Simulation summary

- CuPt-ordered In₂AsP [#160]: r2SCAN+rVV10 vibrational entropy (50 K) 21.6 J/(mol K), vibrational entropy (100 K) 53.2 J/(mol K), vibrational entropy (200 K) 104.4 J/(mol K), vibrational entropy (298 K) 140.0 J/(mol K), vibrational entropy (600 K) 207.2 J/(mol K), vibrational entropy (1000 K) 257.6 J/(mol K)
- NbSr₂TlO₆ [#14]: r2SCAN vibrational entropy (50 K) 22 J/(mol K), vibrational entropy (100 K) 73 J/(mol K), vibrational entropy (200 K) 171 J/(mol K), vibrational entropy (298 K) 248 J/(mol K), vibrational entropy (600 K) 406 J/(mol K), vibrational entropy (1000 K) 529 J/(mol K)
- Hf₄CN₃ [#221]: r2SCAN vibrational entropy (50 K) 12.0 J/(mol K), vibrational entropy (100 K) 48.8 J/(mol K), vibrational entropy (200 K) 118.4 J/(mol K), vibrational entropy (298 K) 175.2 J/(mol K), vibrational entropy (600 K) 296.8 J/(mol K), vibrational entropy (1000 K) 394.4 J/(mol K)
- Ag₂BaGe₂ [#139]: r2SCAN vibrational entropy (50 K) 38.0 J/(mol K), vibrational entropy (100 K) 96.5 J/(mol K), vibrational entropy (200 K) 174.0 J/(mol K), vibrational entropy (298 K) 222.0 J/(mol K), vibrational entropy (600 K) 308.0 J/(mol K), vibrational entropy (1000 K) 371.5 J/(mol K)
- Ba4RhO6 [R-3c]: r2SCAN vibrational entropy (50 K) 34 J/(mol K), vibrational entropy (100 K) 101 J/(mol K), vibrational entropy (200 K) 220 J/(mol K), vibrational entropy (298 K) 310 J/(mol K), vibrational entropy (600 K) 488 J/(mol K), vibrational entropy (1000 K) 626 J/(mol K)
- ZnAgTlF₆ [#163]: r2SCAN vibrational entropy (50 K) 44.1 J/(mol K), vibrational entropy (100 K) 106.2 J/(mol K), vibrational entropy (200 K) 209.7 J/(mol K), vibrational entropy (298 K) 286.2 J/(mol K), vibrational entropy (600 K) 433.8 J/(mol K), vibrational entropy (1000 K) 546.3 J/(mol K)
- MoDyO₄Cl [#12]: r2SCAN vibrational entropy (50 K) 17.5 J/(mol K), vibrational entropy (100 K) 55.3 J/(mol K), vibrational entropy (200 K) 123.9 J/(mol K), vibrational entropy (298 K) 175.0 J/(mol K), vibrational entropy (600 K) 280.7 J/(mol K), vibrational entropy (1000 K) 365.4 J/(mol K)
- fluorite-type thulium dihydride (TmH2): r2SCAN vibrational entropy (50 K) 5.7 J/(mol K), vibrational entropy (100 K) 17.1 J/(mol K), vibrational entropy (200 K) 32.7 J/(mol K), vibrational entropy (298 K) 44.1 J/(mol K), vibrational entropy (600 K) 73.8 J/(mol K), vibrational entropy (1000 K) 105.0 J/(mol K)
- ZnHg₃S₄ [#215]: r2SCAN+rVV10 vibrational entropy (50 K) 80.8 J/(mol K), vibrational entropy (100 K) 150.4 J/(mol K), vibrational entropy (200 K) 254.4 J/(mol K), vibrational entropy (298 K) 325.6 J/(mol K), vibrational entropy (600 K) 460.0 J/(mol K), vibrational entropy (1000 K) 560.8 J/(mol K)
- NdNaSe₂ [#166]: r2SCAN+rVV10 vibrational entropy (50 K) 19.2 J/(mol K), vibrational entropy (100 K) 59.6 J/(mol K), vibrational entropy (200 K) 118.8 J/(mol K), vibrational entropy (298 K) 156.4 J/(mol K), vibrational entropy (600 K) 225.2 J/(mol K), vibrational entropy (1000 K) 275.6 J/(mol K)
- TlLiHPO₃ [#5]: r2SCAN+rVV10 vibrational entropy (50 K) 27.3 J/(mol K), vibrational entropy (100 K) 60.9 J/(mol K), vibrational entropy (200 K) 112.7 J/(mol K), vibrational entropy (298 K) 153.3 J/(mol K), vibrational entropy (600 K) 243.6 J/(mol K), vibrational entropy (1000 K) 322.0 J/(mol K)
- Al₄Co₅Si [#123]: r2SCAN vibrational entropy (50 K) 5 J/(mol K), vibrational entropy (100 K) 37 J/(mol K), vibrational entropy (200 K) 130 J/(mol K), vibrational entropy (298 K) 208 J/(mol K), vibrational entropy (600 K) 369 J/(mol K), vibrational entropy (1000 K) 493 J/(mol K)
- Mn₂SrS₄ [#43]: r2SCAN vibrational entropy (50 K) 21.0 J/(mol K), vibrational entropy (100 K) 67.2 J/(mol K), vibrational entropy (200 K) 151.9 J/(mol K), vibrational entropy (298 K) 212.8 J/(mol K), vibrational entropy (600 K) 329.0 J/(mol K), vibrational entropy (1000 K) 417.2 J/(mol K)
- Fe₄Sr₄O₁₁ [#65]: r2SCAN+U vibrational entropy (50 K) 23 J/(mol K), vibrational entropy (100 K) 103 J/(mol K), vibrational entropy (200 K) 274 J/(mol K), vibrational entropy (298 K) 416 J/(mol K), vibrational entropy (600 K) 712 J/(mol K), vibrational entropy (1000 K) 946 J/(mol K)
- AgMg2GaS4 [I-42m]: r2SCAN vibrational entropy (50 K) 30.4 J/(mol K), vibrational entropy (100 K) 80.0 J/(mol K), vibrational entropy (200 K) 169.6 J/(mol K), vibrational entropy (298 K) 236.8 J/(mol K), vibrational entropy (600 K) 368.0 J/(mol K), vibrational entropy (1000 K) 468.0 J/(mol K)
- Sr6YCr(BO3)6 [R-3]: r2SCAN+U vibrational entropy (50 K) 38 J/(mol K), vibrational entropy (100 K) 154 J/(mol K), vibrational entropy (200 K) 390 J/(mol K), vibrational entropy (298 K) 586 J/(mol K), vibrational entropy (600 K) 1018 J/(mol K), vibrational entropy (1000 K) 1389 J/(mol K)
- AlLa₃S₆ [#36]: r2SCAN+rVV10 vibrational entropy (50 K) 31 J/(mol K), vibrational entropy (100 K) 99 J/(mol K), vibrational entropy (200 K) 220 J/(mol K), vibrational entropy (298 K) 307 J/(mol K), vibrational entropy (600 K) 472 J/(mol K), vibrational entropy (1000 K) 598 J/(mol K)
- NiNbSi [#62]: r2SCAN vibrational entropy (50 K) 3.3 J/(mol K), vibrational entropy (100 K) 17.1 J/(mol K), vibrational entropy (200 K) 48.6 J/(mol K), vibrational entropy (298 K) 73.2 J/(mol K), vibrational entropy (600 K) 121.8 J/(mol K), vibrational entropy (1000 K) 159.0 J/(mol K)
- Zn2AlCr3Se8 [R-3m]: r2SCAN vibrational entropy (50 K) 38 J/(mol K), vibrational entropy (100 K) 137 J/(mol K), vibrational entropy (200 K) 316 J/(mol K), vibrational entropy (298 K) 441 J/(mol K), vibrational entropy (600 K) 676 J/(mol K), vibrational entropy (1000 K) 853 J/(mol K)
- melilite-type Be₂La₂GeO₇: r2SCAN vibrational entropy (50 K) 11 J/(mol K), vibrational entropy (100 K) 48 J/(mol K), vibrational entropy (200 K) 131 J/(mol K), vibrational entropy (298 K) 206 J/(mol K), vibrational entropy (600 K) 378 J/(mol K), vibrational entropy (1000 K) 521 J/(mol K)
- NaInW₂O₈ (sodium indium double tungstate) [#13]: r2SCAN vibrational entropy (50 K) 18 J/(mol K), vibrational entropy (100 K) 62 J/(mol K), vibrational entropy (200 K) 158 J/(mol K), vibrational entropy (298 K) 239 J/(mol K), vibrational entropy (600 K) 415 J/(mol K), vibrational entropy (1000 K) 559 J/(mol K)
- 2H-NbS2 [P63/mmc]: r2SCAN+rVV10 vibrational entropy (50 K) 4.8 J/(mol K), vibrational entropy (100 K) 18.0 J/(mol K), vibrational entropy (200 K) 48.3 J/(mol K), vibrational entropy (298 K) 72.9 J/(mol K), vibrational entropy (600 K) 121.5 J/(mol K), vibrational entropy (1000 K) 159.0 J/(mol K); vs measured: NbS2 (phase not stated): standard entropy 71 J/(mol K) (298.15 K)
- Ti6CO2 [P-31m]: r2SCAN vibrational entropy (50 K) 5.4 J/(mol K), vibrational entropy (100 K) 35.1 J/(mol K), vibrational entropy (200 K) 113.4 J/(mol K), vibrational entropy (298 K) 179.1 J/(mol K), vibrational entropy (600 K) 318.6 J/(mol K), vibrational entropy (1000 K) 429.3 J/(mol K)
- NbSb₃O₈ [#7]: r2SCAN vibrational entropy (50 K) 19 J/(mol K), vibrational entropy (100 K) 64 J/(mol K), vibrational entropy (200 K) 161 J/(mol K), vibrational entropy (298 K) 244 J/(mol K), vibrational entropy (600 K) 424 J/(mol K), vibrational entropy (1000 K) 570 J/(mol K)
- Zn₂LiRbO₃ [#136]: r2SCAN vibrational entropy (50 K) 14.7 J/(mol K), vibrational entropy (100 K) 48.3 J/(mol K), vibrational entropy (200 K) 112.7 J/(mol K), vibrational entropy (298 K) 164.5 J/(mol K), vibrational entropy (600 K) 273.0 J/(mol K), vibrational entropy (1000 K) 359.1 J/(mol K)
- zinc rhodate spinel (ZnRh2O4): r2SCAN vibrational entropy (50 K) 4.9 J/(mol K), vibrational entropy (100 K) 23.8 J/(mol K), vibrational entropy (200 K) 71.4 J/(mol K), vibrational entropy (298 K) 116.9 J/(mol K), vibrational entropy (600 K) 219.8 J/(mol K), vibrational entropy (1000 K) 304.5 J/(mol K)
- zircon thorium orthogermanate (ThGeO4): r2SCAN vibrational entropy (50 K) 8.4 J/(mol K), vibrational entropy (100 K) 33.0 J/(mol K), vibrational entropy (200 K) 83.4 J/(mol K), vibrational entropy (298 K) 124.8 J/(mol K), vibrational entropy (600 K) 214.2 J/(mol K), vibrational entropy (1000 K) 286.8 J/(mol K)
- Sr₂GeO₄ (strontium orthogermanate) [#33]: r2SCAN vibrational entropy (50 K) 14.0 J/(mol K), vibrational entropy (100 K) 50.4 J/(mol K), vibrational entropy (200 K) 117.6 J/(mol K), vibrational entropy (298 K) 169.4 J/(mol K), vibrational entropy (600 K) 276.5 J/(mol K), vibrational entropy (1000 K) 361.9 J/(mol K)
- GaPt₂Ti₂Sb [#122]: r2SCAN vibrational entropy (50 K) 17.4 J/(mol K), vibrational entropy (100 K) 61.2 J/(mol K), vibrational entropy (200 K) 139.2 J/(mol K), vibrational entropy (298 K) 193.2 J/(mol K), vibrational entropy (600 K) 294.0 J/(mol K), vibrational entropy (1000 K) 369.6 J/(mol K)
- TeO2 [C2]: r2SCAN vibrational entropy (50 K) 10.5 J/(mol K), vibrational entropy (100 K) 25.5 J/(mol K), vibrational entropy (200 K) 52.5 J/(mol K), vibrational entropy (298 K) 73.8 J/(mol K), vibrational entropy (600 K) 119.1 J/(mol K), vibrational entropy (1000 K) 155.4 J/(mol K); vs measured: TeO2 (P41212): standard entropy 16.99 cal/(mol K) (298 K)
- Zn2Sn2Sb3P [C2]: r2SCAN+rVV10 vibrational entropy (50 K) 49.6 J/(mol K), vibrational entropy (100 K) 123.2 J/(mol K), vibrational entropy (200 K) 233.6 J/(mol K), vibrational entropy (298 K) 306.4 J/(mol K), vibrational entropy (600 K) 442.4 J/(mol K), vibrational entropy (1000 K) 543.2 J/(mol K)
- LiNaS [#129]: r2SCAN vibrational entropy (50 K) 4.2 J/(mol K), vibrational entropy (100 K) 20.1 J/(mol K), vibrational entropy (200 K) 52.5 J/(mol K), vibrational entropy (298 K) 77.4 J/(mol K), vibrational entropy (600 K) 126.0 J/(mol K), vibrational entropy (1000 K) 163.5 J/(mol K)